Computed values

## intermetallic Fe₃GaAl₂ (space group P4/mmm)
PET-OMat-S (machine-learned potential) results
unit cell volume: 71.76 Å³
number of atoms in the cell: 6
volume per atom: 11.96 Å³

## WSSe (space group R3m)
CHGNet 0.3.0+D3(BJ) (machine-learned potential) results
cell volume V (hexagonal axes, Z = 3): 167.7 Å³

## rock-salt CaO (space group Fm-3m)
MS1 results
cell volume: 113.5 Å³
number of formula units Z: 4
volume per atom: 14.19 Å³

## sodium strontium cobalt hydride NaSrCoH₆ (space group F4̄3m)
SCAN results
unit-cell volume (36 atoms): 376.0 Å³
volume per atom: 10.44 Å³

## intermetallic MgAg₂Cu (space group I4/mmm)
r2SCAN meta-GGA results
volume of the unit cell (8 atoms): 127.8 Å³

## β-Ga₂Se₃ (space group Cc)
PET-MAD-S 1.6 (machine-learned potential) results
unit-cell volume: 504.1 Å³
number of atoms in the cell: 20

## Hg2SiS4 (space group I-42m)
PBEsol+D3(BJ) results
cell volume V: 320.0 Å³
number of formula units Z: 2

## ruthenium vanadium tantalum oxide RuV₄TaO₁₂ (space group Cmmm)
DFT (PBE) results
cell volume: 375.9 Å³
number of atoms in the cell: 36